Formula & Symmetry & Functional & Remark & Result \\
\hline
8H-ZnS & P6_3mc & GGA-PBE & - & unit cell volume (16 atoms) 322.1 Å³ \\
rhombohedral intermetallic Ca2RhAl & R3m & PET-OMAD-S (machine-learned potential) & - & unit cell volume (hexagonal axes) 340.8 Å³; number of atoms in the cell 12; volume per atom 28.40 Å³ \\
rhombohedral intermetallic Nb3Ru2Mo2 & R-3m & r²SCAN+SOC & - & conventional cell volume (hexagonal axes, 21 atoms) 334.2 Å³ \\
tetragonal La2PdGe2 (lanthanum palladium germanide) & I4_1md & GGA-PBEsol & - & volume of the unit cell 953.6 Å³; number of atoms in the cell 40 \\
triclinic Na2HgGeTeSSe2 & P1 & PET-OMAD-S (machine-learned potential) & - & cell volume V 213.6 Å³; number of atoms in the cell 8 \\
tetragonal intermetallic V2Pd5Pt & I4/mmm & HSE & not the ground state & volume of the conventional unit cell 236.7 Å³; number of atoms in the cell 16; volume per atom 14.79 Å³ \\
C4H6ON2S2 & P-1 & r²SCAN+rVV10 & - & conventional cell volume (30 atoms) 334.5 Å³ \\
Ag8Se & I4/mmm & HSE & - & unit-cell volume (Z = 2) 326.3 Å³; volume per atom 18.13 Å³ \\
Fe2CoNi9 & Cmmm & GGA-PBEsol & - & conventional cell volume (24 atoms) 253.1 Å³ \\
tetragonal ordered Sn0.5Ge0.5P & I-42d & r²SCAN & - & unit cell volume 364.1 Å³; number of atoms in the cell 16 \\
trigonal ZrMoN2 (zirconium molybdenum nitride) & P-3m1 & GGA-PBEsol & - & volume of the unit cell (4 atoms) 43.42 Å³ \\
orthorhombic Os2Si3 (osmium silicide) & Pbcn & optB88-vdW & - & cell volume V 576.0 Å³; number of atoms in the cell 40 \\
orthorhombic CuAgIn4As2Te4 & C222 & r²SCAN & - & volume of the unit cell 740.6 Å³; number of formula units Z 2 \\
cubic intermetallic NbCu2 & Fd-3m & GGA-PBEsol & - & unit cell volume (24 atoms) 319.8 Å³ \\
tetragonal intermetallic NaCa2 & I4/mmm & GGA-PBEsol & - & conventional cell volume 233.6 Å³; number of formula units Z 2 \\
In4Bi3Sb & P-43m & MACE-MPA-0 (machine-learned potential) & - & unit-cell volume 307.6 Å³; number of atoms in the cell 8 \\